Simulation summary

crystal	symmetry	method	remark	magnetic moment [μB/formula unit]
VZrCaSrO6	Pmmm, No. 47	LDA	another spin order may be lower	0.93
Sn2Au7C	Cmce, No. 64	r2SCAN	-	0.00